Simulation summary

- (NH4)2Rb3Al4TaF22 [P1]: hybrid DFT (HSE06) conventional cell volume 505.6 Å³, number of formula units Z 1
- MgZn2O3 [I4/mmm]: BLYP+D3(BJ) conventional cell volume (Z = 2) 116.9 Å³
- hexagonal Br3Cl3Hf2 [P-62m, No. 189]: rev-vdW-DF2 conventional cell volume (8 atoms) 226.8 Å³
- tetragonal BaAl2S4 (barium thioaluminate) [I422, No. 97]: MACE-MPA-0+D3(BJ) (machine-learned potential) conventional cell volume 348.0 Å³, number of atoms in the cell 14, volume per atom 24.86 Å³
- trigonal Mg2Te3Zn [P-3m1, No. 164]: AM05 conventional cell volume 150.0 Å³, number of atoms in the cell 6, volume per atom 25.00 Å³
- tetragonal Pt3Ta [P4/mmm, No. 123]: PET-MAD-S 1.6 (machine-learned potential) conventional cell volume (Z = 1) 63.12 Å³
- monoclinic HfNiPZr [P21/m, No. 11]: DFT (r2SCAN) conventional cell volume 131.2 Å³, number of formula units Z 2, volume per atom 16.40 Å³
- orthorhombic GeS2 (germanium disulfide) [Ibam, No. 72]: DFT (LDA) conventional cell volume (12 atoms) 284.0 Å³
- orthorhombic C3Ge2Sn5 [Imm2, No. 44]: PET-OMat-S (machine-learned potential) conventional cell volume 418.2 Å³, number of formula units Z 2
- hexagonal K2UF6 (potassium hexafluorouranate(IV)) [P-62m, No. 189]: DFT (r2SCAN) conventional cell volume 137.6 Å³, number of formula units Z 1
- hexagonal Bi2Po2S3Ti2 [P-6m2, No. 187]: DFT (LDA) conventional cell volume (9 atoms) 207.3 Å³, volume per atom 23.03 Å³
- orthorhombic CdO2Zn [Pmc21, No. 26]: SevenNet-0 (machine-learned potential) conventional cell volume 116.5 Å³, number of formula units Z 2, volume per atom 14.56 Å³